We ran PET-OMat-S (machine-learned potential) on cubic Ag-Sn-Bi compound AgSnBi (#216) and found that its conventional cell volume (Z = 4) is 336.2 Å³.